Within a learned potential, Reuss's bound at 300 K, on a structure that the potential relaxed and DFT didn't, FeNi3O4 (C2/m) is found to have a K_R (300 K, MLIP) of 193 GPa.